Within LDA, SnGe2SeTe2 [P3m1] is found to have a cell volume V of 152.6 Å³ and a number of atoms in the cell of 6.